Simulation summary

L12 TaAl$_{3}$ by HSE06 -> conventional cell volume 62.82 Å³, number of formula units Z 1